Simulation summary

Compound & Symmetry & System & Theory & Remark & Result \\
\hline
Ti$_{3}$GeN$_{2}$(10$\bar{1}$0) slab & No. 194 & - & r2SCAN meta-GGA & - & surface energy 1.60 J/m² \\
ZnSiF$_{6}$ (zinc fluorosilicate) & No. 148 & - & r2SCAN meta-GGA & - & rms displacement at 298 K (Zn, c) 0.085 Å; rms displacement at 298 K (Zn, perpendicular to c) 0.088 Å; rms displacement at 298 K (Si, c) 0.073 Å; rms displacement at 298 K (Si, perpendicular to c) 0.078 Å; rms displacement at 298 K (F, c) 0.105 Å; rms displacement at 298 K (F, perpendicular to c) 0.104 Å \\
TiSiO$_{4}$ (titanium orthosilicate) & No. 65 & at 5 gigapascals & r2SCAN meta-GGA & - & lowest optical phonon at the zone centre (negative if imaginary) 144.5 cm⁻¹; mean lattice thermal conductivity at 300 K 31.84 W/(m K); mean lattice thermal conductivity at 300 K with a single isotope of each element 32.15 W/(m K) \\
FrCuInF6 & Imma & - & r2SCAN meta-GGA & - & field gradient Vzz (Fr) 5.65 ×10²¹ V/m²; field gradient's asymmetry (Fr) 0.75; field gradient Vzz (Cu) 27.7 ×10²¹ V/m²; field gradient's asymmetry (Cu) 0.00; quadrupole coupling size (Cu) 147 MHz; highest NQR line (Cu) 73.6 MHz \\
CuZn$_{2}$AlS$_{4}$ & No. 121 & - & r2SCAN shifted to the HSE06 gap & - & onset of direct absorption at 1 per μm 3.22 eV; calculated onset above band gap 0.14 eV; onset of direct absorption at 10 per μm 4.31 eV; direct absorption at 589 nm 0.00 per μm; efficiency of an ideal solar cell 0.5 μm thick by direct absorption 2.7 % \\
SrMg$_{2}$Al$_{2}$N$_{4}$ & No. 8 & - & r2SCAN meta-GGA & - & distance to the next valence band 0.30 eV \\
PtPd5 & Cmmm & - & DFT (PBEsol) & - & lowest optical phonon at the zone centre (negative if imaginary) 120.7 cm⁻¹ \\
Sr$_{3}$PbCl$_{8}$ & No. 139 & - & r2SCAN+rVV10 & - & energy above hull 14 meV/atom; cohesive energy 4.17 eV/atom; density 3.73 g/cm³; formation energy with spin-orbit coupling -2.523 eV/atom \\
SnBr$_{2}$I$_{2}$ & No. 15 & at 1.5 gigapascals & r2SCAN+D3(BJ) & doubtful & mean electron effective mass 1.53 electron masses \\
HfZrCo4B4 & P4/mmm & - & r2SCAN meta-GGA & - & interband ε2 (0.5 eV) 20; interband ε2 (0.75 eV) 16; interband ε2 (1 eV) 17; interband ε2 (1.25 eV) 20; interband ε2 (1.5 eV) 20; interband ε2 (2 eV) 25 \\
Ag3TiS4 & P-43m & - & r2SCAN+rVV10 & - & wavelength (dip in reflectance) 690 nm; reflectance (dip in reflectance) 12 % \\
FePdAl$_{2}$ & No. 123 & - & r2SCAN meta-GGA & - & colour CIELAB (L*) 77; colour CIELAB (a*) -3; colour CIELAB (b*) 2; colour CIELAB (C*) 4 \\
C10H8N6 & P21/c & +3.38% shear strain between [100] and [010] & r2SCAN+D4 & - & energy relative to the unstrained cell 0.260 meV/atom; shear stress 0.245 GPa \\
BaSnS$_{3}$ & No. 62 & - & r2SCAN+rVV10 & - & distance to the next valence band 0.00 eV \\
Ti4W & P21/m & - & r2SCAN meta-GGA & - & mean Bader charge (Ti) 0.48 e; mean Bader charge (W) -1.90 e \\
Hf4Co3Ir & R-3m & - & r2SCAN meta-GGA & - & plasma frequency 3.46 eV; rms Fermi velocity 4.45 ×10⁵ m/s; resistivity times mean free path 19.4 ×10⁻¹⁶ Ω m²; lowest plasma frequency 3.38 eV; highest plasma frequency 3.59 eV; resistivity times mean free path along best axis 18.0 ×10⁻¹⁶ Ω m² \\